DFT results

* In2GeTe4 (I-4): r²SCAN+rVV10 (remark: without LO-TO splitting) highest Γ-point phonon frequency 170 cm⁻¹
* Ba2HfSe2S2 (I4/mmm): r²SCAN+rVV10 electron effective mass for density of states calculations 0.92 mₑ, 300 K effective density of conduction-band states NC 2.2e+19 cm⁻³, energy separation between the two lowest conduction bands 0.82 eV, effective mass of a hole (m*h) 0.90 mₑ, hole density-of-states effective mass 2.1 mₑ, effective valence band density of states (300 K) 7.8e+19 cm⁻³
* CsTlSiSeS2 (C2/m): r²SCAN+rVV10 E above hull 0.0 meV/atom, E_coh 3.79 eV per atom, calculated density 4.61 g/cm³, SOC-corrected formation energy -0.968 eV per atom
* C4H6PtS6 (P21/c), XPS S 2p3/2 signal: DFT-HSE06 core-level-to-VBM binding energy difference 162.63 eV
* ZnGeAsP (R3m): r²SCAN+SOC (remark: The undoped crystal's own electrons and holes change the coefficient by 10 μV/K or more up to 10²⁰ per cm³ at 300 K, up to 10²⁰ at 600 K and up to 10²⁰ at 900 K, and the second set's often at heavier doping and lower temperature too. Those values, of which some even have their sign reversed, hang on the overlap, and on giving electrons and holes the same relaxation time. r2SCAN can close a real gap. HSE06 gives these bands a gap of 0.04 eV) undoped conductivity σ divided by scattering time τ at 300 K 4.1 ×10¹⁸ per Ω m s, undoped conductivity σ divided by scattering time τ at 600 K 10 ×10¹⁸ per Ω m s, undoped conductivity σ divided by scattering time τ at 900 K 18 ×10¹⁸ per Ω m s
* HfSe2 (R-3m), T/K = 600: r²SCAN+rVV10 lattice thermal conductivity 4.1 W/m·K, lattice thermal conductivity κl in the absence of isotopic disorder 4.1 W/m·K, lattice contribution to the thermal conductivity with 100 nm grains 2.6 W/m·K, phononic thermal diffusivity 2.6 mm²/s, CV 1.58 MJ/(m³ K), heat-capacity-weighted anharmonic phonon linewidth as a percentage of frequency 6.1
* PtIn6Ge2O9 (Fm-3m), In on Pt's site: DFT-HSE06 (3+/2+) thermodynamic transition level above the valence band edge 1.28 eV, (3+/2+) thermodynamic transition level below the conduction band edge 1.27 eV, (2+/+) thermodynamic transition level above the valence band edge 1.36 eV, (2+/+) thermodynamic transition level below the conduction band edge 1.18 eV, (+/0) thermodynamic transition level above the valence band edge 1.86 eV, (+/0) thermodynamic transition level below the conduction band edge 0.68 eV
* Na3Tl3CaCl8 (R-3m): r²SCAN+rVV10 hole effective mass mh* in the (001) plane 2.8 mₑ, c-axis hole mass mh,c 0.46 mₑ
* Pt4S2Se5Te (P3m1), neutral S monovacancy (VS) (site 1 of 2), supercell size: 36 atoms, reference: pure elements: r²SCAN+D3(BJ) energy of formation 2.03 eV
* CsRbK2Br4 (P2/m): DFT-PBEsol frequency of the lowest Γ-point optical mode (negative values denote imaginary frequencies) 32.21 cm⁻¹, direction-averaged optical dielectric constant 2.633, zero-frequency electronic refractive index (directional average) 1.623
* GaN, interstitial Cr (Cr_i): r²SCAN with HSE06 band edges (remark: further charges may be stable) zero-phonon line for hole capture in charge state +2 1.62 eV, Franck–Condon shift for hole capture at charge +2 0.69 eV, average phonon energy for hole capture in charge state +2 67 meV, classical activation energy for non-radiative capture of a hole by the defect with charge +2 0.32 eV, peak photon energy emitted if hole capture by the +2 charge state is radiative 0.93 eV
* Rb3Ag2NpBr9 (P-3m1): r²SCAN+rVV10 shifted to the HSE06 gap calculated offset of the absorption onset above the band gap 0.09 eV, direct optical absorption onset E_onset at 10 μm⁻¹ 1.50 eV, direct absorption coefficient at 589 nm 2.4 per μm, ideal solar conversion efficiency of a 0.5 micron thick PV cell without phonon-assisted absorption 29.8 %
* Ba2Pd3CuSn4 (P-4m2): DFT-r2SCAN mean Bader atomic volume of barium 26.2 Å^3, mean Bader atomic volume of palladium 24.1 Å^3, mean Bader atomic volume of copper 18.3 Å^3, mean Bader atomic volume of tin 25.0 Å^3
* Sr2Al3Ge (Pmm2): DFT-r2SCAN electron occupation of the 3p subshell per aluminum atom 2.6, EF-referenced center of mass of the occupied Al 3p partial DOS -2.21 eV, electron occupation of the 4s subshell per germanium atom 1.3, EF-referenced center of mass of the occupied Ge 4s partial DOS -9.00 eV, electron occupation of the 4p subshell per germanium atom 3.5, EF-referenced center of mass of the occupied Ge 4p partial DOS -2.62 eV
* Y4Au3Ga (Pmm2): DFT-r2SCAN resistivity × MFP, worst axis 55.7 ×10⁻¹⁶ Ω m²
* DyTmCu2O4 (P-3m1): DFT-HSE06 (remark: 4f levels left out) calculated direct band gap 4.07 eV
* Fe3CoMnNi (P4mm), (001) in-plane biaxial strain of +0.8%: PET-OMat-S (machine-learned potential) volume 11.4 Å^3/atom
* GeSiS3 (P21/c), at 300 K: r²SCAN+rVV10 κ-weighted median phonon group velocity for transport along the most conductive direction 1.8 km s⁻¹, median lifetime of heat-carrying phonons along the direction of highest thermal conductivity 12 ps
* KNaSe (Pnma): r²SCAN+rVV10 hole eff. mass (a direction) 1.4 mₑ, c-axis hole mass mh,c 2.9 mₑ, hole eff. mass (b direction) 3.6 mₑ
* Ba2PbSi2O6(SO4) (Pnma): r²SCAN shifted to the HSE06 gap n∞ 1.73, electronic contribution to the dielectric constant 3.00, index of refraction at 589 nm 1.76, Δn (long-wavelength limit) 0.019, birefringence Δn at 589 nm 0.020, Abbe's number 47
* HgCdTe2 (Pmn21): r²SCAN+rVV10 and r²SCAN highest electromechanical coupling k² in the thickness-shear mode 0.4 %, highest transverse thin-film piezoelectric coefficient e31,f 0.16 C/m², max. energy harvesting FoM 0.2 GPa
* CsZn2In2F7 (R32): DFT-r2SCAN average Bader charge of Cs 0.93 e, average Bader charge of Zn 1.46 e, average Bader charge of In 0.84 e, average Bader charge of F -0.79 e
* AlCr4Te8 (F-43m): r²SCAN+rVV10 (remark: metallic, and in good metals electrons carry most of the heat) B/G 2.89, speed of sound (longitudinal) 3.30 km s⁻¹, transverse elastic wave velocity vt 1.60 km s⁻¹, average speed of sound 1.80 km s⁻¹, Debye temperature TD 178 K, κph,min 0.40 W/m·K
* Hf2RuB2 (P4/mbm): DFT-r2SCAN density of states at the Fermi energy 0.27 per eV per atom